{"formula": "Co₇Ni", "sg": "Fm3̄m", "xc": "SevenNet-0 (machine-learned potential)", "cell volume [Å³]": 350.8, "number of formula units Z": 4}
{"formula": "ZnGa3Al3", "sg": "R3", "xc": "PBEsol", "cell volume (hexagonal axes) [Å³]": 345.2, "number of atoms in the cell": 21}